According to r²SCAN, BiIn7V8O28 (space group C2) has a cell volume of 1193 Å³ and a number of formula units Z of 2.
At the r²SCAN level, Hf2VPd9 (space group P4/mmm) shows a cell volume (12 atoms) of 185.2 Å³.
According to r²SCAN, Hf3TaGa2 (space group Fmm2) has a cell volume of 449.8 Å³ and a number of atoms in the cell of 24.
According to r2SCAN+rVV10, Cd3Te2S (space group P3m1) has a cell volume of 187.3 Å³ and a number of atoms in the cell of 6.
At the SOGGA level, Y2PtAg (space group Amm2) shows a cell volume (8 atoms) of 177.8 Å³.
At the optB88-vdW level, ReCl3 (space group R-3m) shows a cell volume (hexagonal axes) of 1845 Å³ and a number of formula units Z of 18.
At the GGA-PBEsol level, RuPt8 (space group I4/mmm) shows a cell volume of 267.2 Å³ and a number of atoms in the cell of 18.
At the MACE-MPA-0+D3(BJ) (machine-learned potential) level, AgS2TaO7 (space group Cmcm) shows a cell volume (44 atoms) of 635.7 Å³.
At the rVV10 level, NiS2 (space group P-3m1) shows a cell volume (Z = 1) of 48.53 Å³.
At the PET-OMat-S (machine-learned potential) level, MnPdPtNi (space group Pmmm) shows a cell volume (4 atoms) of 55.51 Å³.
At the vdW-DF3-opt2 level, CoGa2 (space group P4/mmm) shows a cell volume of 44.09 Å³ and a number of atoms in the cell of 3.
At the r2SCAN+U level, LiFeGeO4 (space group Pc) shows a cell volume of 181.6 Å³ and a number of formula units Z of 2.
According to SG4, Pd2AlGaTe8 (space group P-1) has a cell volume of 294.3 Å³ and a number of formula units Z of 1.
According to PET-MAD-S 1.6 (machine-learned potential), Cu4SnBi (space group F-43m) has a cell volume of 389.2 Å³ and a number of atoms in the cell of 24.
At the r²SCAN level, KScZr2O6 (space group Amm2) shows a cell volume (Z = 2) of 282.4 Å³.
At the r2SCAN+U level, Mn6In2O9 (space group P-31m) shows a cell volume of 201.3 Å³ and a number of formula units Z of 1.
According to r2SCAN+D3(BJ), CaMgAgAlS4 (space group I-4) has a cell volume (Z = 2) of 374.4 Å³.
According to LDA, MgPbO2 (space group P4/nmm) has a cell volume (Z = 2) of 138.1 Å³.
At the r2SCAN+U+rVV10 level, (H3O)Fe2O(AsF6)4F (space group Pmc21) shows a cell volume (Z = 2) of 861.8 Å³.
At the GGA-PBEsol level, Mg2LaNbO6 (space group R3) shows a cell volume (hexagonal axes) of 357.0 Å³, a number of atoms in the cell of 30 and a volume per atom of 11.90 Å³.
At the HSE level, Sc2GeO5 (space group C2/c) shows a cell volume of 1215 Å³, a number of atoms in the cell of 96 and a volume per atom of 12.66 Å³.
According to r²SCAN, V2ZnC (space group P63/mmc) has a cell volume of 94.80 Å³, a number of atoms in the cell of 8 and a volume per atom of 11.85 Å³.
According to r²SCAN, Mg3Ga2P4 (space group R-3m) has a cell volume (hexagonal axes, Z = 3) of 552.7 Å³ and a volume per atom of 20.47 Å³.
At the GGA-PBEsol level, Fr2Cs6Te3Se (space group Fmm2) shows a cell volume of 2632 Å³ and a number of atoms in the cell of 48.